Simulation summary

r2SCAN gives Sr2Pt3Sn4Ge (P-4m2, #115) a L* of 79, a CIE 1976 a* coordinate of 0.00, a CIE 1976 b* coordinate of 8 and a C* value in CIELAB color space of 8. r2SCAN+rVV10 with HSE06 band edges gives vanadium on the Cu site in sulvanite-type Cu3VTe4 (in the growth limit that most favours this defect) a formation energy (EF = Eg/2) of 1.37 eV. r2SCAN+D3(BJ) predicts that a sheet of Sn2PtS4Se2 (Cm) (1 layer) has a cleavage energy of 0.32 J/m2. r2SCAN gives YPdSi (Pmmn, #59) a distance between the nearest palladium and silicon atoms of 2.50 Å, a distance between the nearest yttrium and palladium atoms of 2.90 Å and a distance between the nearest yttrium and silicon atoms of 2.96 Å. r2SCAN gives Cu2ZnGeSe2S2 (Pmn21) (at 300 K) a cubic force at classical thermal amplitudes (% of harmonic) of 22, a percentage contribution of four-phonon processes to the scattering of heat-carrying phonons of 12 and a percentage of κ_lat carried by phonon coherences of 2. r2SCAN+rVV10 predicts that C12H8Cu2N4S3 (P2/c, #13) has an elastic tensor component C44 of 4.3 GPa, an elastic tensor component C55 of 8.8 GPa, an elastic tensor component C66 of 5.0 GPa, an elastic tensor component C15 of -4.9 GPa, an elastic tensor component C25 of -1.2 GPa and an elastic tensor component C35 of -1.8 GPa. r2SCAN+U gives Sr3PbNiO6 (R-3c, #167) an EFG Vzz (Sr) of 5.20 ×10²¹ V/m², a (Vxx − Vyy)/Vzz at the Sr site of 0.61, a Sr NQCC (absolute value) of 38.4 MHz, a position of the highest-frequency peak in the strontium NQR spectrum of 6.20 MHz, an EFG Vzz (Pb) of -18.8 ×10²¹ V/m² and a (Vxx − Vyy)/Vzz at the Pb site of 0.00. r2SCAN+U gives Mn2ZrSnO6 (R3, #146) a V/N of 12.0 A^3/atom. r2SCAN shifted to the HSE06 gap with spin–orbit coupling predicts that W3MoTe8 (P-6m2, #187) has a calculated excess of the optical onset over the energy gap of 0.19 eV, a photon energy at which the direct absorption coefficient reaches 10 μm⁻¹ of 1.68 eV, a direct contribution to the absorption coefficient at 589 nm of 26 per μm and an ideal PCE at 0.5 μm absorber thickness (direct transitions only) of 26.5 %. r2SCAN+rVV10 gives Sr6Ge2NF (Fm-3m, #225) an EFG Vzz (Sr) of -5.56 ×10²¹ V/m², a (Vxx − Vyy)/Vzz at the Sr site of 0.00, a Sr NQCC (absolute value) of 41.0 MHz, a position of the highest-frequency peak in the strontium NQR spectrum of 6.83 MHz, an EFG Vzz (Ge) of 0.00 ×10²¹ V/m² and an EFG Vzz (N) of 0.00 ×10²¹ V/m². r2SCAN+rVV10 predicts that I-42d SiO2(100) on R-3c IrF3(10-14), fit 3 has a shortest interfacial contact distance of 1.62 Å. v2-sregTM gives Ti2Fe7 (Fmmm, #69) (remark: doubtful) a mean density of states in a window of roughly ±0.2 eV centred on EF of 0.845 states/eV per atom, a degree of spin polarisation around EF of -1.19 % and a maximum spin magnetic moment on a single atom of 2.120 μB. r2SCAN gives Y2ZrZn6 (P6/mmm) an EFG Vzz (Y) of -3.52 ×10²¹ V/m², a (Vxx − Vyy)/Vzz at the Y site of 0.00, an EFG Vzz (Zr) of -7.46 ×10²¹ V/m², a (Vxx − Vyy)/Vzz at the Zr site of 0.00, a Zr NQCC (absolute value) of 31.7 MHz and a position of the highest-frequency peak in the zirconium NQR spectrum of 9.52 MHz. r2SCAN+rVV10 predicts that CrSnTe4 (Imma) has an E_form of -0.24 eV per atom. r2SCAN predicts that Sr2CaPd4Zn3 (P-4m2, #115) has an EFG Vzz (Sr) of 1.26 ×10²¹ V/m², a (Vxx − Vyy)/Vzz at the Sr site of 0.90, a Sr NQCC (absolute value) of 9.32 MHz, a position of the highest-frequency peak in the strontium NQR spectrum of 1.45 MHz, an EFG Vzz (Ca) of 2.27 ×10²¹ V/m² and a (Vxx − Vyy)/Vzz at the Ca site of 0.00. DD-RSH-CAM predicts that a substitutional Si impurity at the Al site in chalcopyrite AgAlSe2 (remark: further charges may be stable) has a (+/-) charge transition level above the VBM of 2.65 eV and a (+/-) charge transition level below the CBM of 0.27 eV. r2SCAN predicts that Hf3Zr2Bi2 (C2/m, #12) has an E_form of -0.21 eV per atom. r2SCAN gives LaMg7Cu5 (Imm2, #44) a L* of 86, a CIE 1976 a* coordinate of -2, a CIE 1976 b* coordinate of 6 and a C* value in CIELAB color space of 6. r2SCAN predicts that Mg2Pt2In (Immm, #71) has an absorptive part of the interband relative permittivity at 3 eV of 13 and an absorptive part of the interband relative permittivity at 5 eV of 6.3. r2SCAN predicts that RhAs (Pnma, #62) has a ħω_p,a of 2.5 eV, a plasma energy ħω_p in the b direction of 3.3 eV and a ħω_p,c of 3.6 eV. r2SCAN predicts that Mg3Ir2P2 (Cmcm) has a DOS at the Fermi level of 0.26 per eV per atom. r2SCAN predicts that Sc4ZnC2Sb (P-6m2, #187) has a Sc 3d partial density of states at the Fermi level per eV per Sc atom of 0.53, a Zn 3d partial density of states at the Fermi level per eV per Zn atom of 0.007, a C 2p partial density of states at the Fermi level per eV per C atom of 0.031, a Sb 5s partial density of states at the Fermi level per eV per Sb atom of 0.011 and a Sb 5p partial density of states at the Fermi level per eV per Sb atom of 0.26. r2SCAN+rVV10 gives C10H8ClN (Pca21) an EFG Vzz (N) of -9.20 ×10²¹ V/m², a (Vxx − Vyy)/Vzz at the N site of 0.15, a N NQCC (absolute value) of 4.55 MHz, a position of the highest-frequency peak in the nitrogen NQR spectrum of 3.58 MHz, an EFG Vzz (Cl) of 35.2 ×10²¹ V/m² and a (Vxx − Vyy)/Vzz at the Cl site of 0.15. r2SCAN predicts that Ba2Mg2Al15 (R-3m, #166) has a plasma frequency of 4.59 eV, a Fermi-surface rms average of vF of 6.27 ×10⁵ m/s, a ρ·λ of 16.1 ×10⁻¹⁶ Ω m², a plasma frequency along the direction where it is lowest of 4.33 eV, a highest plasma frequency ωp in any direction of 5.06 eV and a resistivity–mean free path product along the best axis of 13.9 ×10⁻¹⁶ Ω m².